Calculated properties

[r2SCAN] amorphous Si0.64Mg0.36OxNy (N/(N+O) = 0.34) (remark: a learned potential made the glass): total dielectric constant (electronic + ionic) = 7.742
[r2SCAN] Sr4Ca3Sn3N2 (space group Cmmm, no. 65): DOS(E_F) = 0.069 per eV per atom
[HSE06 + SOC] Ca6Ge2NF (space group Fm-3m, no. 225): thermopower S (undoped, T = 600 K) = 4 μV/K, thermopower S (undoped, T = 900 K) = 21 μV/K
[r2SCAN] MgTa2Ru5B2 (space group P4/mbm, no. 127): reflectivity at 450 nm = 54 %, reflectivity at 550 nm = 54 %, reflectivity at 633 nm = 50 %, reflectivity at 650 nm = 50 %